Simulation summary

| compound | space group | system | functional | result |
|---|---|---|---|---|
| sulvanite Cu3NbSe4 | P-43m | electrons | r²SCAN with spin–orbit coupling | Seebeck coefficient S at T = 900 K and doping concentration 1e+18 cm⁻³ -738 μV/K; Seebeck coefficient S at T = 900 K and doping concentration 1e+19 cm⁻³ -541 μV/K; Seebeck coefficient S at T = 900 K and doping concentration 1e+20 cm⁻³ -344 μV/K; Seebeck coefficient S at T = 900 K and doping concentration 1e+21 cm⁻³ -153 μV/K |
| NaGaSi3O8 | P-1 | - | DFT (r2SCAN) | average QTAIM atomic volume of Na 9.1 Å³; average QTAIM atomic volume of Ga 8.8 Å³; average QTAIM atomic volume of Si 2.7 Å³; average QTAIM atomic volume of O 17.7 Å³ |